First-principles data

δ-WN by DFT (PBEsol) -> unit cell volume 20.20 Å³, number of atoms in the cell 2, volume per atom 10.10 Å³
Br1 I1 Sn1 [Pnma] by r2SCAN+rVV10 -> cell volume V 410.2 Å³, number of atoms in the cell 12
Co1 Cu1 Ru1 Ti1 [F-43m] by DFT (PBEsol) -> cell volume (16 atoms) 200.3 Å³
As2 Ge2 Li1 [R-3m] by rev-vdW-DF2 -> unit cell volume (hexagonal axes, 15 atoms) 303.8 Å³